r²SCAN gives Mn2Co2B (Ibam, orthorhombic) a crystal density of 7.43 g cm⁻³, a cohesive energy per atom of 4.46 eV atom⁻¹ and a N(EF) of 0.563 per eV per atom.